Calculated properties

1. Hf3O3N2 (space group Cm): r2SCAN meta-GGA (remark: signs depend on the cell's orientation) piezoelectric strain coefficient (d11) -0.2 pC/N, piezoelectric strain coefficient (d12) 0.3 pC/N, piezoelectric strain coefficient (d13) 0.6 pC/N, piezoelectric strain coefficient (d15) 0.5 pC/N, piezoelectric strain coefficient (d24) 1.2 pC/N, piezoelectric strain coefficient (d26) 1.7 pC/N
2. triclinic Sr2La2MgTi3O12 (space group P1): r2SCAN meta-GGA (remark: signs depend on the cell's orientation) piezoelectric strain coefficient (d11) -16.0 pC/N, piezoelectric strain coefficient (d12) -8.9 pC/N, piezoelectric strain coefficient (d13) 5.9 pC/N, piezoelectric strain coefficient (d14) 0.9 pC/N, piezoelectric strain coefficient (d15) -5.9 pC/N, piezoelectric strain coefficient (d16) -6.7 pC/N
3. orthorhombic CsCuS4 (space group P2_12_12_1): r2SCAN+rVV10 and r2SCAN (remark: signs depend on the cell's orientation) piezoelectric strain coefficient (d14) -5.7 pC/N, piezoelectric strain coefficient (d25) -11.8 pC/N, piezoelectric strain coefficient (d36) -1.4 pC/N
4. hexagonal La3NiInS7 (space group P6_3): r2SCAN and HSE06 (remark: signs depend on the cell's orientation) piezoelectric strain coefficient (d14) -1.5 pC/N, piezoelectric strain coefficient (d15) 1.7 pC/N, piezoelectric strain coefficient (d31) 7.3 pC/N, piezoelectric strain coefficient (d33) -20.5 pC/N
5. Cu2CdSiSe2S2 (space group C2): r2SCAN meta-GGA (remark: signs depend on the cell's orientation) piezoelectric strain coefficient (d34) -4.3 pC/N, piezoelectric strain coefficient (d36) -4.4 pC/N
6. triclinic BiCuMo2O8 (space group P1): r2SCAN meta-GGA (remark: signs depend on the cell's orientation) piezoelectric strain coefficient (d31) 2.8 pC/N, piezoelectric strain coefficient (d32) 6.5 pC/N, piezoelectric strain coefficient (d33) -18.0 pC/N, piezoelectric strain coefficient (d34) -2.4 pC/N, piezoelectric strain coefficient (d35) -16.7 pC/N, piezoelectric strain coefficient (d36) -5.4 pC/N
7. Ba2LaAlS5 (space group Cmc21): r2SCAN+rVV10 and r2SCAN (remark: signs depend on the cell's orientation) piezoelectric strain coefficient (d15) 1.1 pC/N, piezoelectric strain coefficient (d24) 3.6 pC/N, piezoelectric strain coefficient (d31) -1.0 pC/N, piezoelectric strain coefficient (d32) 6.9 pC/N, piezoelectric strain coefficient (d33) -4.3 pC/N
8. Cu2S (space group P43212): r2SCAN meta-GGA (remark: signs depend on the cell's orientation) piezoelectric strain coefficient (d14) -1.8 pC/N
9. triclinic ZnGa2Se2S2 (space group P1): r2SCAN meta-GGA (remark: signs depend on the cell's orientation) piezoelectric strain coefficient (d21) -0.3 pC/N, piezoelectric strain coefficient (d22) 0.2 pC/N, piezoelectric strain coefficient (d23) 0.0 pC/N, piezoelectric strain coefficient (d24) -0.5 pC/N, piezoelectric strain coefficient (d25) -1.9 pC/N, piezoelectric strain coefficient (d26) 0.4 pC/N